Within PBEsol, CuRu in P4/mmm, tetragonal is found to have a unit cell volume of 25.17 Å³ and a number of formula units Z of 1.
Within r2SCAN, Ca3Si4 in P63/m is found to have a unit cell volume of 937.9 Å³ and a number of formula units Z of 6.
CaAgCoAs2 in I-4m2, tetragonal was studied in PBE, where its unit cell volume equals 191.3 Å³ and its number of atoms in the cell equals 10.
Within HSE06, Ba2CuUO6 in I4/m is found to have a unit cell volume (Z = 2) of 296.6 Å³ and a volume per atom of 14.83 Å³.
Within r2SCAN, MgTiN2 in I41/amd, tetragonal is found to have a unit cell volume of 155.0 Å³ and a number of formula units Z of 4.
MgCrN2 in Pna21, orthorhombic was studied in r2SCAN, where its unit cell volume equals 186.4 Å³, its number of formula units Z equals 4 and its volume per atom equals 11.65 Å³.
Nb4CoPt3Al4 in Pm was studied in PBEsol, where its unit cell volume equals 182.9 Å³ and its number of atoms in the cell equals 12.
LiAuH2 in R-3m was studied in PET-MAD-S 1.6 (machine-learned potential), where its unit cell volume (hexagonal axes, 12 atoms) equals 127.6 Å³ and its volume per atom equals 10.63 Å³.
TiMoCoPt in F-43m, cubic was studied in PBE (remark: not the ground state), where its unit cell volume (Z = 4) equals 227.4 Å³ and its volume per atom equals 14.21 Å³.
Within r²SCAN+rVV10, Sn2Ge2Sb5 in P-3m1, trigonal is found to have a unit cell volume of 2169 Å³ and a number of formula units Z of 8.
Ca2MgTe3 in P-3m1, trigonal was studied in r2SCAN, where its unit cell volume equals 182.1 Å³, its number of atoms in the cell equals 6 and its volume per atom equals 30.35 Å³.
3C-SiC in F-43m was studied in SCAN, where its unit cell volume (8 atoms) equals 82.95 Å³.
Within PET-OMat-S+D3(BJ) (machine-learned potential), Sn3S5Se in P3m1, trigonal is found to have a unit cell volume of 208.7 Å³, a number of atoms in the cell of 9 and a volume per atom of 23.19 Å³.
Cu2CdGeS2Se2 in Fmm2 was studied in PBEsol, where its unit cell volume equals 669.4 Å³ and its number of formula units Z equals 4.
Within r²SCAN+U, SrMn3O(PO4)3 in P21/m, monoclinic is found to have a unit cell volume of 480.0 Å³ and a number of formula units Z of 2.
In2NSb in P3m1, trigonal was studied in HSE06, where its unit cell volume equals 271.8 Å³ and its number of formula units Z equals 3.